At the r2SCAN meta-GGA level, wurtzite aluminium arsenide shows a conduction-band effective mass of 0.32 m₀. In the lab, AlAs (F-43m) shows an electron mass of 0.71 m_e (density-of-states, X minimum).
At the r2SCAN meta-GGA level, an isolated Si impurity in tetragonal Ti2In5 in P4/mbm, tetragonal (remark: it replaces In; with a chemical potential of -0.24 eV for the replaced atom) shows a solution energy E_sol (elemental solute reference) of -0.06 eV.
At the r2SCAN meta-GGA level, Pb2HfZrO6 in Amm2 (1 + 1 superlattice) shows a conduction-band effective mass of 0.35 m₀.
According to r2SCAN+rVV10, the WSSe/MoSe2 vdW heterojunction has a binding energy per unit area of 17.5 meV/Å^2, a vdW gap width of 3.54 Å and an interface dipole potential step of -0.0316 eV.